Sc3AlN4 in R-3m by HSE06 => unit cell volume (hexagonal axes) 252.7 Å³, number of formula units Z 3
ZrV2S4Te2 in P-3m1, No. 164 by r²SCAN+rVV10 => cell volume 202.9 Å³, number of formula units Z 1